| compound | symmetry | functional | remark | result |
|---|---|---|---|---|
| MgBi2O6 | No. 162 | r²SCAN | - | volume of the unit cell (9 atoms) 115.7 Å³ |
| SnMg2PbO6 | No. 148 | r2SCAN+rVV10 | - | volume of the unit cell (hexagonal axes, 60 atoms) 697.8 Å³ |
| Mo5W2Ta | No. 131 | MS1 | - | volume of the unit cell (16 atoms) 252.8 Å³ |
| Pb3Ti2O7 | I4/mmm | r²SCAN | - | volume of the unit cell 319.2 Å³; number of atoms in the cell 24; volume per atom 13.30 Å³ |
| ZnCd2S2Te | No. 156 | GGA-PBEsol | - | volume of the unit cell (Z = 1) 154.7 Å³ |
| Zr8C5 | No. 166 | r²SCAN | - | volume of the unit cell (hexagonal axes, 39 atoms) 627.5 Å³ |
| GeNH6F | R3m | PBEsol+D3 | - | volume of the unit cell (hexagonal axes, Z = 3) 261.4 Å³; volume per atom 9.682 Å³ |
| ordered In0.5Ga0.5As | No. 156 | GGA-PBE | - | volume of the unit cell (4 atoms) 106.6 Å³ |
| CsAuS | Cmcm | PET-OMat-S (machine-learned potential) | - | volume of the unit cell 437.1 Å³; number of atoms in the cell 12; volume per atom 36.43 Å³ |
| ScCuCoGa | F-43m | WC | - | volume of the unit cell (Z = 4) 218.2 Å³ |
| CdCsP | No. 187 | GGA-PBEsol | - | volume of the unit cell 94.42 Å³; number of formula units Z 1 |
| NbSrNO2 | No. 99 | SevenNet-l3i5 (machine-learned potential) | - | volume of the unit cell 71.88 Å³; number of atoms in the cell 5; volume per atom 14.38 Å³ |
| β-Ni4Mo | - | MACE-MPA-0 (machine-learned potential) | - | volume of the unit cell (Z = 2) 117.7 Å³ |
| Zr2ScB2N2 | No. 166 | optB86b-vdW | - | volume of the unit cell (hexagonal axes, 42 atoms) 463.3 Å³ |
| ScYSe3 | No. 62 | r2SCAN+rVV10 | - | volume of the unit cell (20 atoms) 479.2 Å³ |
| HfVS4 | P-6m2 | PBE+D3(BJ) | - | volume of the unit cell (6 atoms) 113.6 Å³ |
| Ni3B | No. 62 | r2SCAN+rVV10 | - | volume of the unit cell (Z = 4) 145.1 Å³ |
| VMgCuCaSe4 | No. 2 | r²SCAN | - | volume of the unit cell (80 atoms) 1793 Å³ |
| Ni2FeMn | No. 47 | SevenNet-l3i5 (machine-learned potential) | not the ground state | volume of the unit cell (Z = 1) 45.06 Å³ |
| Al3CoNb2 | No. 166 | SevenNet-l3i5 (machine-learned potential) | - | volume of the unit cell (hexagonal axes) 267.6 Å³; number of formula units Z 3 |
| ZnCd2Mg2S5 | No. 119 | GGA-PBEsol | - | volume of the unit cell 453.6 Å³; number of formula units Z 2 |
| ZnCdGeO4 | No. 26 | MACE-MPA-0 (machine-learned potential) | - | volume of the unit cell (Z = 2) 156.2 Å³ |
| AuNb | No. 67 | r²SCAN | - | volume of the unit cell (8 atoms) 141.3 Å³; volume per atom 17.66 Å³ |
| BiSe3 | No. 123 | PBE+D3(BJ) | - | volume of the unit cell (4 atoms) 101.4 Å³ |